DFT results

| Formula | Symmetry | Theory | Remark | Result |
|---|---|---|---|---|
| tetragonal Co3Ni3Cd2N2 | P-4m2, No. 115 | r2SCAN | another spin order may be lower | net moment 4.87 μB/formula unit |
| tetragonal Ba2VNbO6 | P4/mmm, No. 123 | PBEsol | another spin order may be lower | total spin moment 1.55 μB per formula unit |
| hexagonal Ba3BeO3Te | P63/mmc, No. 194 | PBE | - | total spin moment 0.00 μB per formula unit |
| rutile nickel difluoride | P42/mnm, No. 136 | LDA+U | - | magnetic moment per formula unit 0.00 μB |
| tetragonal CrRu5Al4 | P4/mmm, No. 123 | r2SCAN | - | net moment per formula unit 0.00 μB |
| orthorhombic VNiB | Pnma, No. 62 | PBE | - | total magnetic moment 0.00 μB/formula unit |
| monoclinic Lu2HgF8 | C2/m, No. 12 | r2SCAN | - | net moment per formula unit 0.00 μB |
| hexagonal Eu3Ni13B2 | P6/mmm, No. 191 | r2SCAN | - | magnetic moment 16.91 μB per formula unit |
| β-manganese monoboride | - | r2SCAN | - | net magnetic moment 2.04 μB per formula unit |
| L12 CrPt3 | Pm-3m | PBEsol+SOC | - | magnetic moment 2.67 μB per formula unit |
| orthorhombic Ti3TaC4 | Cmmm, No. 65 | r2SCAN | - | total magnetic moment 0.00 μB/formula unit |
| triclinic NiHPO4·4H2O | P1, No. 1 | PBEsol | - | net moment per formula unit 0.00 μB |
| orthorhombic Sc5ZrIn6 | Immm, No. 71 | r2SCAN | - | total spin moment 0.00 μB/formula unit |
| Cs12ScIr3F28 | Immm | r2SCAN | the magnetic order is undecided | total magnetic moment 0.00 μB/formula unit |
| orthorhombic CoGaSe3 | Cmc21, No. 36 | r2SCAN+rVV10 | - | total magnetic moment 0.00 μB per formula unit |
| cubic CuPt5Se8 | F-43m, No. 216 | r2SCAN | - | magnetic moment per formula unit 0.00 μB |
| Zn3CuO4 | P-43m | PBEsol+SOC | another spin order may be lower | total magnetic moment 0.98 μB/formula unit |
| monoclinic Ag4Au2In3Ga3O12 | C2/m, No. 12 | HSE06 | - | magnetic moment per formula unit 0.00 μB |
| double perovskite LiBa2ReO6 | - | r2SCANh | - | total magnetic moment per formula unit 0.00 μB |
| orthorhombic Ti4MnN2 | Cmcm, No. 63 | r2SCAN | - | magnetic moment 0.00 μB/formula unit |
| tetragonal lithium sulphate (Li2SO4) | I-42d, No. 122 | r2SCAN | - | magnetic moment per formula unit 0.00 μB |
| cubic perovskite CsCdBr3 | Pm-3m | r2SCAN+rVV10 | - | total magnetic moment per formula unit 0.00 μB |
| rhombohedral Fe2OSe | R-3m, No. 166 | PBE | another spin order may be lower | total magnetization per formula unit 6.32 μB |
| triclinic Na4TeO5 | P-1, No. 2 | r2SCAN | - | magnetic moment per formula unit 0.00 μB |